crystal & symmetry & case & theory & remark & result & experimental value \\
\hline
Mg5Si2O8F2 & P21/c & (100) surface, ending in Mg over F, from the bulk band edges & DFT-HSE06 & - & surface EA 0.27 eV & - \\
C$_{10}$H$_{20}$CaN$_{2}$O$_{8}$S$_{2}$ & P$\bar{1}$ & (100) facet, O termination above H (out of OH), a half layer of H, S, C, H, O (out of OH), 2 H, O, C and H, from the bulk band edges & DFT-HSE06 & - & surface EA 2.09 eV & - \\
LaInTeO$_{6}$ & P$\bar{3}$1c & (10$\bar{1}$0) facet, In (out of InTeO$_{2}$) termination above 2 O, TeO$_{2}$ (out of InTeO$_{2}$) and 2 O, from the bulk band edges & DFT-r2SCAN & - & surface EA 2.78 eV & - \\
ordered GaTe$_{0.5}$Se$_{0.5}$ & - & ultrathin sheet & DFT-r2SCAN & - & EA 3.80 eV & - \\
tetragonal platinous sulfide & - & (001) facet, a half layer of Pt termination above S, from the bulk band edges & DFT-HSE06 & - & surface EA 4.82 eV & - \\
type-I clathrate Si & Pm-3n & (211) surface, ending in half a plane of Si over Si, Si, 3 Si and 2 Si, from the bulk band edges & DFT-r2SCAN & - & surface EA 4.12 eV & Si (diamond, Fd-3m): surface electron affinity 4.01 eV (298 K) \\
10H-zinc monosulfide & - & (11$\bar{2}$0) facet, ZnS termination above ZnS, from the bulk band edges & DFT-HSE06 & - & surface EA 3.39 eV & ZnS (phase not stated): surface electron affinity 3.9 eV (300 K) \\
AgCuZnSiTe$_{4}$ & I$\bar{4}$ & (001) facet, Ag (out of AgCu) termination above 2 Te, from the bulk band edges & r2SCAN+rVV10 & - & surface EA 3.95 eV & - \\
Rb2NbO3F & - & (100) film, about 10 Å thick, with Cs for the outermost Rb & DFT-r2SCAN & - & EA 2.88 eV & - \\
Ag$_{2}$InAlTe$_{4}$ & I$\bar{4}$ & (110) facet, AgAlTe$_{2}$ termination above Te, from the bulk band edges & r2SCAN+rVV10 & - & surface EA 4.26 eV & - \\
Sr$_{2}$MgGe$_{2}$O$_{7}$ & P$\bar{4}$2$_{1}$m & (100) facet, O termination above Sr, from the bulk band edges & DFT-HSE06 & - & surface EA 3.01 eV & - \\
MgZnMnF6 & P-31c & (10-11) surface, ending in F over F and Mg, from the bulk band edges & r2SCAN+U & - & surface EA 2.42 eV & - \\
BaPdF$_{4}$ & I4/mcm & (112) facet, F termination above 2 F, from the bulk band edges & DFT-r2SCAN & - & surface EA 4.58 eV & - \\
PtSnTe & P2$_{1}$3 & (110) facet, Pt$_{2}$SnTe termination above 2 Sn, from the bulk band edges & DFT-r2SCAN & - & surface EA 4.43 eV & - \\
Ag2O3 & Fdd2 & (111) surface, ending in O over AgO, from the bulk band edges & DFT-r2SCAN & - & surface EA 6.45 eV & - \\
CdSn$_{4}$Te$_{5}$ & I4 & (110) facet, film thickness 20.9 Å & HSE12s & doubtful: this k-mesh is coarse for a metal & surface EA 4.27 eV & - \\